## Cu3PSe4 in Pmn21
r2SCAN results
theoretical density: 5.47 g/cm3
formation energy with respect to competing phases: -24 meV/atom
atomisation energy per atom: 3.35 eV per atom

## Nb2V4ZnAl in R-3m
r2SCAN results
theoretical density: 6.51 g/cm3
atomisation energy per atom: 4.75 eV per atom
density of states at the Fermi level: 1.19 per eV per atom